Within r²SCAN, with independent particles, LiSc₃O₄ (No. 221) is found to have a film's extinction coefficient k at 365 nm of 0.20 and a film's refractive index n at 365 nm of 0.91. RbKSiTe₃ (No. 2) was studied in r²SCAN+rVV10, where its quadrupole coupling size (K) equals 0.966 MHz, its highest NQR line (K) equals 0.518 MHz, its field gradient Vzz (Si) equals 2.39 ×10²¹ V/m² and its field gradient's asymmetry (Si) equals 0.94. Within r²SCAN with HSE06 band edges, interstitial O in MgGe2O5 (P-1) is found to have a zero phonon line (hole capture at charge -1) of 2.76 eV, a relaxation energy (hole capture at charge -1) of 1.89 eV, an emission peak if radiative (hole capture at charge -1) of 0.87 eV and an emission width at 300 K (hole capture at charge -1) of 0.80 eV. LaMgZn2In (I-4m2) was studied in r2SCAN, where its plasma energy equals 4.5 eV, its root mean square Fermi speed equals 0.62 ×10⁶ m/s, its coupling weighted logarithmic mean phonon energy equals 12 meV, its coupling weighted root mean square phonon energy equals 15 meV, its lambda times mean square phonon energy equals 78 meV² and its phonon energy below which half of lambda lies equals 12 meV. CaY₃Ag₄ (No. 123) was studied in r2SCAN, where its reflectance (450 nm) equals 37 %, its reflectance (550 nm) equals 38 %, its reflectance (633 nm) equals 49 % and its reflectance (650 nm) equals 56 %. LaYPd₄Ge₂ (No. 187) was studied in r2SCAN, where its field gradient Vzz (Ge) equals 6.44 ×10²¹ V/m², its field gradient's asymmetry (Ge) equals 0.00, its quadrupole coupling size (Ge) equals 30.5 MHz and its highest NQR line (Ge) equals 5.09 MHz. Na₂BiCrF₈ (No. 65) was studied in r²SCAN+U, where its electron density of states mass equals 3.6 m_e, its effective density of conduction states at 300 K equals 1.7e+20 per cm³, its distance to the next conduction band of its spin equals 1.09 eV, its distance to the conduction bottom of the other spin equals 0.50 eV, its hole mass equals 45 m_e and its hole density of states mass equals 16 m_e. Within r2SCAN, SrCaGa2Sn2 (P63/mmc) is found to have a resistivity times mean free path along worst axis of 65.4 ×10⁻¹⁶ Ω m². 1L WS₂ contacted by PtTe was studied in r²SCAN+rVV10 with HSE06 band edges (remark: this method failed a lab check: a barrier's change between two contacts, against spectra), where its electron barrier equals 1.018 eV and its hole barrier equals 1.049 eV. AgCuZnSiTe₄ (No. 82) was studied in r2SCAN, where its density equals 5.72 g/cm³, its energy above competing phases equals 0 meV/atom and its cohesive energy equals 2.98 eV/atom. Within r2SCAN, spinel ZnSc₂O₄ (at 600 K) is found to have a cubic forces at classical thermal displacements percent of harmonic of 23, a four phonon percent of heat carrying phonons scattering of 10 and a tunnelling percent of conductivity of 10. Within HSE06, anticotunnite Li₂O (+3% biaxial strain in the (100) plane, other dimensions held) is found to have a calculated smallest direct gap of 6.835 eV, a hole mass (harmonic mean over directions) of 1.470 m_e, an energy relative to the unstrained cell of 5.907 meV/atom and a mean in-plane stress, positive in tension of 4.490 GPa.